Computed values

Crystal; Space group; System; Theory; Remark; Result
V2Ru5Ir; Cm; -; r2SCAN; -; "perceptual lightness L* 86; CIE a* -1; b* -2; C* 2"
Cd4Te3Se; R3m; electrons; r2SCAN with spin–orbit coupling; The undoped crystal's own electrons and holes change the coefficient by 10 μV/K or more up to 10¹⁸ per cm³ at 900 K, and the second set's often at heavier doping and lower temperature too. Those values hang on the gap, and on giving electrons and holes the same relaxation time. r2SCAN usually makes a gap too narrow. HSE06 gives these bands a gap of 0.91 eV; "maximum power factor per unit relaxation time (PF/τ) at 300 K 1.1 ×10¹⁰ W/(m K² s); maximum power factor per unit relaxation time (PF/τ) at 600 K 3.2 ×10¹⁰ W/(m K² s); maximum power factor per unit relaxation time (PF/τ) at 900 K 5.7 ×10¹⁰ W/(m K² s)"